{"formula": "In2CuPS2", "sg": "I-4m2, #119", "xc": "PET-MAD-S 1.6 (machine-learned potential)", "volume of the unit cell [Å³]": 271.7, "number of formula units Z": 2}
{"formula": "AlInO3", "sg": "C2/m, #12", "xc": "hybrid DFT (HSE06)", "volume of the unit cell (20 atoms) [Å³]": 235.2}
{"formula": "TaZrHfTe6", "sg": "P3m1, #156", "xc": "rev-vdW-DF2", "volume of the unit cell [Å³]": 256.7, "number of formula units Z": 1}
{"formula": "CuAgAsO4", "sg": "I-4, #82", "xc": "DFT (r2SCAN)", "volume of the unit cell (14 atoms) [Å³]": 189.2}
{"formula": "Be3AlPON4", "sg": "P21", "xc": "r2SCAN+rVV10", "volume of the unit cell (Z = 2) [Å³]": 161.4}
{"formula": "BiTeCl", "sg": "P63mc", "xc": "DFT (LDA)", "volume of the unit cell (Z = 2) [Å³]": 184.2}
{"formula": "ZnCu2I4", "sg": "I-42m, #121", "xc": "r2SCAN+rVV10", "volume of the unit cell [Å³]": 423.9, "number of atoms in the cell": 14}
{"formula": "Sr6As3ICl2", "sg": "C2/m, #12", "xc": "r2SCAN+SOC", "volume of the unit cell [Å³]": 794.8, "number of atoms in the cell": 24, "volume per atom [Å³]": 33.12}